With MS2, we obtain for Sr2WO4 (Fmmm) a density of states within about 0.4 eV of the Fermi energy of 0.336 states/eV per atom.
With DFT (PBEsol), we obtain for a neutral Ta vacancy (next to 2 Ta and 6 W) in Ta3W3Mo (R3m) (28-atom cell) a density of states within about 0.4 eV of the Fermi energy of 0.669 states/eV per atom.
Calculations on SnSTe (No. 216) with revTPSS yield a density of states within about 0.4 eV of the Fermi energy of 0.329 states/eV per atom.
Calculations on Zr₄Rh₄In₃Ga intermetallic (No. 44) with DFT (PBEsol) yield a density of states within about 0.4 eV of the Fermi energy of 0.722 states/eV per atom, a shear modulus (VRH average) of 35.37 GPa, a polycrystalline Young's modulus (Hill) of 98.14 GPa, a highest phonon frequency at q = 0 for the cell used in the calculation of 231.9 cm^-1, a mixing energy relative to ZrRhGa and ZrRhIn in the P6̄m2 structure of 7.138 meV atom⁻¹ and a Poisson's ratio (Voigt–Reuss–Hill average) of 0.387.
With hybrid DFT (HSE06), we obtain for neutral Hᵢ in zirconium aluminum oxide (Zr₃AlO) (No. 63) (30-atom simulation cell) a density of states within about 0.4 eV of the Fermi energy of 0.418 states/eV per atom.
Calculations on Hf₆CuAg₅ intermetallic (No. 35) with r2SCAN+rVV10+SOC yield a density of states within about 0.4 eV of the Fermi energy of 0.489 states/eV per atom.
Calculations on zinc yttrium scandium nitride (ZnY₂ScN) (No. 123) with optB86b-vdW yield a density of states within about 0.4 eV of the Fermi energy of 0.667 states/eV per atom.
With DFT (PBEsol), we obtain for neutral V_Ca (10-fold site) in Ca₄Cu intermetallic (No. 2) (30-atom simulation cell) a density of states within about 0.4 eV of the Fermi energy of 0.995 states/eV per atom.
With hybrid DFT (HSE06), we obtain for MgPd₂Ga intermetallic (No. 194) a density of states within about 0.4 eV of the Fermi energy of 0.309 states/eV per atom.
With PBEsol+SOC, we obtain for Al₂Co₂SiGe (No. 129) (SL with (m, n) = (2, 2)) a density of states within about 0.4 eV of the Fermi energy of 0.527 states/eV per atom.
Calculations on Pb₃Cr₃STe₅ (No. 8) with TASK yield a density of states within about 0.4 eV of the Fermi energy of 0.269 states/eV per atom, a spin polarization near the Fermi level of 99.80 % and a largest atomic spin magnetic moment of 4.144 Bohr magnetons.
With HSE06+D3(BJ), we obtain for N_S (next to 3 Mo) in Mo₃TiS₂Se₆ (No. 8) (1/4 substitution) a density of states within about 0.4 eV of the Fermi energy of 0.180 states/eV per atom.
Calculations on platinum palladium selenide (Pt₃PdSe₈) (No. 166) (lattice parameters set to Pt₃PdS₈ values) with rev-vdW-DF2 yield a density of states within about 0.4 eV of the Fermi energy of 0.342 states/eV per atom.
Calculations on platinum oxide (Pt₃O₈) (No. 148) with DFT (PBEsol) yield a density of states within about 0.4 eV of the Fermi energy of 0.637 states/eV per atom.
Calculations on As substituting for Cr in rock-salt CrN (Fm-3m) (1 in 16) with DFT (PBEsol) (remark: not the ground state) yield a density of states within about 0.4 eV of the Fermi energy of 0.866 states/eV per atom, a spin polarization near the Fermi level of 52.59 %, a total spin moment per cell of 29.67 Bohr magnetons and a largest atomic spin magnetic moment of 1.801 Bohr magnetons.
With DFT (LDA), we obtain for CuAu-I-type PdMn (under uniaxial strain of +1% in the [001] direction) a density of states within about 0.4 eV of the Fermi energy of 0.527 states/eV per atom and a largest atomic spin magnetic moment of 3.595 Bohr magnetons. Experimentally, unstrained PdMn (CuAuI type, P4/mmm) has an ordered moment of 4.4 μB (for Mn, 298 K, neutron diffraction).
With hybrid DFT (HSE06), we obtain for In_Sn (site 3 of 3) in tin selenide (Sn₅Se₆) (No. 12) (x_In = 5%) a density of states within about 0.4 eV of the Fermi energy of 0.322 states/eV per atom.
Calculations on neutral V_Pd in ZrPdIn₅ intermetallic (No. 123) (28-atom simulation cell) with HSE12s yield a density of states within about 0.4 eV of the Fermi energy of 0.389 states/eV per atom.
Calculations on Au_Pd in Hf₄PdGa intermetallic (No. 124) (1/4 substitution) with hybrid DFT (HSE06) yield a density of states within about 0.4 eV of the Fermi energy of 0.790 states/eV per atom.
With rVV10, we obtain for In₅GaAs₂Bi₄ (No. 5) a density of states within about 0.4 eV of the Fermi energy of 0.130 states/eV per atom.
Calculations on neutral V_Zr in ZrTi₄Fe₅ intermetallic (No. 123) (40-atom simulation cell) with DFT (PBEsol) yield a density of states within about 0.4 eV of the Fermi energy of 0.574 states/eV per atom.
Calculations on Fe₃As₂O₈ (No. 2) (-2% isotropic strain within the (001) plane) with DFT (PBEsol) yield a density of states within about 0.4 eV of the Fermi energy of 0.522 states/eV per atom, a spin polarization near the Fermi level of -97.61 %, a largest atomic spin magnetic moment of 3.413 Bohr magnetons, an E(ε) − E(0) of 5.154 meV atom⁻¹ and a mean in-plane normal stress in the tension-positive convention of -3.273 GPa.
With DFT (PBEsol), we obtain for VCo₃ intermetallic (No. 194) (-3% isotropic strain within the (101̄0) plane) a density of states within about 0.4 eV of the Fermi energy of 0.962 states/eV per atom, an E(ε) − E(0) of 36.41 meV atom⁻¹ and a mean in-plane normal stress in the tension-positive convention of -19.58 GPa.
Calculations on MgYAu4Al2 (R-3m) with r2SCAN+rVV10 yield a density of states within about 0.4 eV of the Fermi energy of 0.357 states/eV per atom.